## ScHBrCl [P$\bar{6}$m2]
r2SCAN with spin–orbit coupling results
VB spin splitting: 3 meV
SOC-induced conduction-band spin splitting: 0.00 meV